amorphous As35Te53S12 by r2SCAN+rVV10 (remark: a learned potential made the glass) => phonon entropy S$_{ph}$ (T = 300 K) 5.45 k_B per atom, ZPVE 23.0 meV/atom